Ta14NbMo (Cmmm) was studied in r2SCAN (remark: metallic, and in good metals electrons carry most of the heat), where its B/G equals 3.10, its longitudinal acoustic velocity equals 4.30 km/s, its shear-wave speed c_s equals 2.04 km/s, its mean sound speed equals 2.30 km/s, its characteristic Debye temperature Θ equals 262 K and its minimum lattice thermal conductivity equals 0.68 W m-1 K-1. Within r2SCAN, ordered Zr0.25Ti0.75Ir (P4/mmm, tetragonal) (remark: metallic, and in good metals electrons carry most of the heat) is found to have a B/G of 2.46, a longitudinal acoustic velocity of 5.11 km/s, a shear-wave speed c_s of 2.62 km/s, a mean sound speed of 2.94 km/s, a characteristic Debye temperature Θ of 350 K and a minimum lattice thermal conductivity of 0.92 W m-1 K-1. Within r2SCAN, Na14LiBa14N6 (Fm-3m, cubic) (remark: metallic, and in good metals electrons carry most of the heat) is found to have a B/G of 1.80, a longitudinal acoustic velocity of 2.18 km/s, a shear-wave speed c_s of 1.23 km/s, a mean sound speed of 1.37 km/s, a characteristic Debye temperature Θ of 118 K and a minimum lattice thermal conductivity of 0.22 W m-1 K-1. Within r2SCAN+U, Bi4FeAl7O18 (P2) is found to have a B/G of 1.58, a longitudinal acoustic velocity of 5.88 km/s, a shear-wave speed c_s of 3.44 km/s, a mean sound speed of 3.82 km/s, a characteristic Debye temperature Θ of 494 K and a minimum lattice thermal conductivity of 1.3 W m-1 K-1.